{"compound": "antifluorite Mg2Pb", "method": "r²SCAN", "formation energy E_f of the most favorable swap defect between two different elements [eV]": 2.70}
{"compound": "rock-salt BaS", "space_group": "Fm-3m", "system": "S vacancy, in the growth that favours it most", "method": "r²SCAN+rVV10 with HSE06 band edges", "remark": "further charges may be stable", "charge-state +2 formation energy (EF at the VB maximum) [eV]": -4.34, "charge-state +1 formation energy (EF at the VB maximum) [eV]": -2.61, "charge-state 0 formation energy (EF at the VB maximum) [eV]": 0.48}
{"compound": "MgPdAl2", "space_group": "Cmcm", "method": "r²SCAN", "zz component of the Mg electric-field-gradient tensor in its principal axis system [×10²¹ V/m²]": 2.03, "Mg-site field-gradient asymmetry parameter": 0.96, "Mg quadrupolar coupling constant CQ (absolute value) [MHz]": 9.76, "position of the highest-frequency peak in the magnesium NQR spectrum [MHz]": 2.60, "zz component of the Pd electric-field-gradient tensor in its principal axis system [×10²¹ V/m²]": 4.37, "Pd-site field-gradient asymmetry parameter": 0.09}
{"compound": "Ba2AuSn", "space_group": "P2_1/m", "method": "r²SCAN", "zz component of the Sn electric-field-gradient tensor in its principal axis system [×10²¹ V/m²]": -13.2, "Sn-site field-gradient asymmetry parameter": 0.13}
{"compound": "AlBN2", "space_group": "P3m1", "system": "+1% biaxial strain in the (0001) plane", "method": "LDA", "volume [Å³/atom]": 8.1}
{"compound": "CaNiAgGe", "space_group": "P4/nmm", "method": "r²SCAN", "nearest-neighbour Ni–Ge distance [Å]": 2.34, "Ag–Ag nearest-neighbor distance [Å]": 2.81, "nearest-neighbour Ca–Ge distance [Å]": 3.06}
{"compound": "ordered Ba0.5Sr0.5TiO3", "space_group": "Fm-3m", "method": "r²SCAN+rVV10", "length of lattice vector a [Å]": 7.884}
{"compound": "(0 0 1) BaGa2Se4 surface", "space_group": "Cccm", "system": "outermost layer a half layer of Ba, subsurface Se", "method": "r²SCAN+rVV10", "computed surface band gap [eV]": 2.21}
{"compound": "CaMgFeTe3", "space_group": "P4mm", "method": "r²SCAN", "crystal density [g/cm3]": 4.85, "formation energy ΔEcp relative to the most competing phases [meV/atom]": 311, "cohesive energy (E_coh) [eV per atom]": 3.27}
{"compound": "Ta2Mo2CN", "space_group": "Pm", "method": "BLYP", "volume [Å³/atom]": 13.7}
{"compound": "RbLi2IBr2", "space_group": "P2_1/m", "method": "r²SCAN+rVV10", "convex hull distance ΔE_hull [meV/atom]": 58, "cohesive energy (E_coh) [eV per atom]": 3.08, "crystal density [g/cm3]": 3.43, "formation energy E_f calculated with spin–orbit coupling (SOC) [eV per atom]": -1.662}
{"compound": "CuO2F", "space_group": "C222_1", "method": "LDA", "volume [Å³/atom]": 9.6}
{"compound": "Ni2Ga3", "space_group": "P-3m1", "method": "r²SCAN", "DOS at EF [per eV per atom]": 0.26}
{"compound": "LaNiIrGa2", "space_group": "P4/nmm", "method": "r²SCAN", "free-carrier plasma frequency [eV]": 3.66, "root-mean-square Fermi velocity [×10⁵ m/s]": 4.22, "product of electrical resistivity ρ and carrier mean free path λ [×10⁻¹⁶ Ω m²]": 16.5, "minimum unscreened plasma frequency [eV]": 2.96, "maximum plasma frequency [eV]": 3.96, "ρλ along the most favorable axis [×10⁻¹⁶ Ω m²]": 14.2}
{"compound": "SrPd2Au4", "space_group": "I4/mmm", "method": "r²SCAN", "C11 [GPa]": 153, "C12 [GPa]": 117, "C13 [GPa]": 77.7, "C33 [GPa]": 192, "C44 [GPa]": 27.9, "C66 [GPa]": 51.8}
{"compound": "AuGaSn", "space_group": "P-1", "method": "r²SCAN", "Im ε_inter at ħω = 0.5 eV": 46, "Im ε_inter at ħω = 0.75 eV": 49, "Im ε_inter at ħω = 1 eV": 51, "Im ε_inter at ħω = 1.25 eV": 45, "Im ε_inter at ħω = 1.5 eV": 43, "Im ε_inter at ħω = 2 eV": 35}
{"compound": "Mg2InMoO6", "space_group": "P1", "method": "r²SCAN+U", "convex hull distance ΔE_hull [meV/atom]": 52, "crystal density [g/cm3]": 5.31}
{"compound": "Y4N3", "space_group": "Pm-3m", "method": "GGA-PBEsol", "computed band gap [eV]": 0.00}
{"compound": "columbite-type MgV2O6", "space_group": "Pbcn", "system": "interstitial C", "method": "r²SCAN", "remark": "with the framework broken", "binding energy Eb of one inserted C atom [eV]": -0.48}
{"compound": "Rb3NaAuICl2", "space_group": "Pm", "system": "under +0.75% shear between [100] and [010]", "method": "PET-OMAD-S (machine-learned potential)", "remark": "without LO-TO splitting", "top zone-centre optical mode [cm^-1]": 147}
{"compound": "Fe3ZnAl4", "space_group": "Im-3m", "method": "GGA-PBEsol", "net magnetic moment μ [μB per atom]": 0.00}
{"compound": "Ba2SmMoO6", "space_group": "C2/m", "method": "r²SCAN+U", "ΔHf [eV per atom]": -3.03}
{"compound": "Tl2Hg3Te4", "space_group": "C2/c", "method": "r²SCAN+rVV10 shifted to the HSE06 gap", "computed absorption onset relative to the band gap [eV]": 0.31, "photon energy hν at the 10 per micron onset of direct absorption [eV]": 1.98, "589 nm absorption coefficient due to k-conserving transitions [per μm]": 13, "ideal solar conversion efficiency of a 0.5 micron thick PV cell without phonon-assisted absorption [%]": 26.8}
{"compound": "La3PdGa5O14", "space_group": "P321", "system": "conduction electrons", "method": "HSE06 + spin-orbit coupling", "remark": "The electrons are so heavy that they may hop rather than move in bands, which the calculation assumes", "thermoelectric power at 300 K and a carrier density of 1e+18 cm⁻³ [μV/K]": -746, "thermoelectric power at 300 K and a carrier density of 1e+19 cm⁻³ [μV/K]": -547, "thermoelectric power at 300 K and a carrier density of 1e+20 cm⁻³ [μV/K]": -349, "thermoelectric power at 300 K and a carrier density of 1e+21 cm⁻³ [μV/K]": -148}